the Pd-Au compound PdAu₂ (C2/m) was studied in DFT (r2SCAN), where its imaginary dielectric function ε_2 (interband only) at 0.5 eV equals 25, its imaginary dielectric function ε_2 (interband only) at 0.75 eV equals 15, its imaginary dielectric function ε_2 (interband only) at 1 eV equals 19, its imaginary dielectric function ε_2 (interband only) at 1.25 eV equals 22, its imaginary dielectric function ε_2 (interband only) at 1.5 eV equals 19 and its imaginary dielectric function ε_2 (interband only) at 2 eV equals 15.
Within DFT (PBEsol), MgCd₃SeTe₃ (Pmm2) (+1% uniaxial strain along [010]) (remark: doubtful) is found to have an orientationally averaged electronic relative permittivity ε_r,∞ of 7.802 and a static refractive index n(0) averaged over directions of 2.793.
Within DFT (r2SCAN), In₂Al₃P₂Sb₃ (R3m) is found to have a calculated minimum vertical band gap of 0.189 eV.
Within r2SCAN+U+rVV10, gallium vanadium iodide (GaVI₄) (P2/m) is found to have a DOS-weighted average of E − E_F over occupied I 5p states of -3.30 eV.
niobium dioxide (P2₁/c) was studied in DFT (r2SCAN), where its Fröhlich polaron constant α of conduction electrons equals 1.03, its binding energy of the electron polaron equals 58 meV, its polaron effective mass m*_p (electron) equals 1.9 m_0, its Fröhlich α (holes) equals 1.41, its binding energy of the hole polaron equals 81 meV and its average energy of the polar longitudinal-optic modes equals 56 meV.
A missing oxygen atom (v(O)) in strontium yttrium aluminum oxide (Sr₆Y₂Al₄O₁₅) (C2) (site 4c at 0.07 0.61 0.69) was studied in r2SCAN with HSE06 band edges (remark: further charges may be stable; From another starting structure this defect rearranged the whole cell, so a lower form exists, its energies are upper limits, and its levels may be wrong), where its unpaired-spin count for q = +2 equals 0.00, its unpaired-spin count for q = +1 equals 1 and its unpaired-spin count for q = 0 equals 0.00.
zirconium aluminum silicide (Zr₃Al₂Si) (Fddd) was studied in DFT (r2SCAN), where its average vacancy-set energy equals 2.74 eV.
Within DFT (r2SCAN), the Hf-Pt-Cu compound HfPt₂Cu (Pmmn) is found to have an abs(C_Q) for Cu of 21.6 MHz and a Cu NQR frequency ν_NQR (highest line) of 10.8 MHz.